DFT results

DFT (r2SCAN) predicts that V8Al7 [P4_2/mnm] has a cohesive energy of 4.40 eV atom⁻¹, a Fermi-level density of states of 0.70 per eV per atom, a bare Sommerfeld coefficient of 24.8 mJ/(mol K²) and a mass per unit volume of 4.60 g/cm^3.

DFT (r2SCAN) gives Sr19Ca [P4/mmm] a cohesive energy of 1.81 eV atom⁻¹, a Fermi-level density of states of 0.69 per eV per atom, a bare Sommerfeld coefficient of 32.8 mJ/(mol K²) and a mass per unit volume of 2.51 g/cm^3.

DFT (r2SCAN) gives TiW2Mn [P4/nmm] a cohesive energy of 5.97 eV atom⁻¹, a Fermi-level density of states of 0.52 per eV per atom, a bare Sommerfeld coefficient of 4.88 mJ/(mol K²), a mass per unit volume of 13.44 g/cm^3 and a SOC-corrected formation energy of 0.000 eV atom⁻¹.

DFT (r2SCAN) gives ScAuAl [Pnma] a cohesive energy of 4.50 eV atom⁻¹, a Fermi-level density of states of 0.52 per eV per atom, a bare Sommerfeld coefficient of 3.69 mJ/(mol K²), a mass per unit volume of 8.06 g/cm^3 and a SOC-corrected formation energy of -0.861 eV atom⁻¹.

DFT (r2SCAN) predicts that Ce5Am2O13 [R3m] has a cohesive energy of 6.65 eV atom⁻¹, a Fermi-level density of states of 0.29 per eV per atom, a bare Sommerfeld coefficient of 13.6 mJ/(mol K²), a mass per unit volume of 8.18 g/cm^3 and a SOC-corrected formation energy of -3.604 eV atom⁻¹.

DFT (r2SCAN) predicts that LiCeNp2Se4 [P2/m] has a cohesive energy of 4.91 eV atom⁻¹, a Fermi-level density of states of 0.46 per eV per atom, a bare Sommerfeld coefficient of 8.64 mJ/(mol K²), a mass per unit volume of 7.50 g/cm^3 and a SOC-corrected formation energy of -1.805 eV atom⁻¹.